Simulation summary

K5H4F (R-3m); LDA; cell volume V (hexagonal axes, Z = 3): 580.5 Å³; volume per atom: 19.35 Å³
Ga5PAs3Sb (R3m); GFN1-xTB (tight binding); cell volume V (hexagonal axes): 740.2 Å³; number of atoms in the cell: 30